First-principles data

According to HSE06, Al_i in monoclinic AlNbO4 has a transition level ε(+/3+) measured from the VBM of 3.50 eV, a transition level ε(+/3+) measured down from the CBM of 1.17 eV, a transition level ε(0/+) measured from the VBM of 3.80 eV and a transition level ε(0/+) measured down from the CBM of 0.87 eV. At the r2SCAN+rVV10 level, Sr3Pt4Sb4 (space group #71) shows an avg. Bader charge (Sr) of 1.44 e, an avg. Bader charge (Pt) of -1.06 e and an avg. Bader charge (Sb) of -0.02 e. At the MS-B86bl level, the (110) face of NiBiTe (space group #31) (12.7 Å film) shows a work function φ of 4.3 eV. At the r2SCAN+U level, CuCo2(PO4)2 (space group #2) (at 600 K) shows a median mean free path Λ of thermal energy carriers of 23 nm, a thermal-conductivity-weighted median phonon group velocity of 3.0 km s⁻¹ and a median heat-carrier lifetime of 6.1 ps.